{"compound": "Zn₂TeSe", "space_group": "R3m, rhombohedral", "method": "r2SCAN+rVV10", "κL along the highest-κ direction at room temperature (r2SCAN, BTE) [W m-1 K-1]": 12.32}
{"compound": "In₂AgBaGe", "space_group": "I4mm, tetragonal", "method": "r²SCAN", "real permittivity ε′ at 633 nm": 6.5, "imaginary part of the dielectric function at 633 nm": 34}
{"compound": "SnK₂GeCl₆", "space_group": "R3, rhombohedral", "method": "r2SCAN+rVV10 shifted to the HSE06 gap", "index of refraction at 589 nm for light polarized perpendicular to the c-axis": 1.97, "refractive index nc at 589 nm": 1.95}
{"compound": "Bi₂Se₂Te", "space_group": "R3m, rhombohedral", "system": "isolated sheet, 3 layers", "method": "HSE06+D3", "cleaving energy [J/m2]": 0.27}